First-principles data

With r2SCAN, we obtain for Mg2PtAu in P4/mmm, tetragonal a platinum 5d density of states at the Fermi energy per eV per platinum atom of 0.28 and a gold 5d density of states at the Fermi energy per eV per gold atom of 0.051.
With r2SCAN, we obtain for CaNi2Si in P6_3/mmc, hexagonal a G-modulus of 43.3 GPa, an elastic modulus of 112 GPa, a ν of 0.29, a ρ_calc of 4.61 g/cm^3, an inverse volume compressibility of 83.5 GPa and an A^U of 1.9.
With r2SCAN+U, we obtain for Sr4NiO6 in R-3c a B_0 of 102 GPa.
Calculations on Hf3Pd2CuAl3 in P-62m with r2SCAN yield a DOS(E_F) (with SOC) of 0.40 per eV per atom.
With r2SCAN, we obtain for Lu2YAlO6 in R-3 a ΔH_f of -3.63 eV atom⁻¹.
Calculations on NbAs2(10-1) (C2/m) on BN(0001) (P6_3/mmc) with r2SCAN+rVV10 with HSE06 band edges (remark: this method failed a lab check: a barrier's change between two metals on one substrate) yield an n-type SBH of 3.55 eV and a p-type SBH of 1.97 eV.
With r2SCAN, we obtain for Hf2Mn3Co in R-3m a DOS(E_F) (with SOC) of 0.42 per eV per atom and an atomization energy per atom with SOC of 4.61 eV atom⁻¹.
With r2SCAN+SOC, we obtain for free holes in Ba2HfTe2S2 in I4/mmm, tetragonal (remark: The undoped crystal's own electrons and holes change the coefficient by 10 μV/K or more up to 10¹⁸ per cm³ at 300 K, up to 10¹⁹ at 600 K and up to 10²⁰ at 900 K, and the second set's often at heavier doping and lower temperature too. Those values, of which some even have their sign reversed, hang on the gap, and on giving electrons and holes the same relaxation time. r2SCAN usually makes a gap too narrow. HSE06 gives these bands a gap of 0.56 eV) a peak thermoelectric power factor per relaxation time at room temperature of 4.0 ×10¹⁰ W/(m K² s) and a peak thermoelectric power factor per relaxation time at 900 K of 22 ×10¹⁰ W/(m K² s).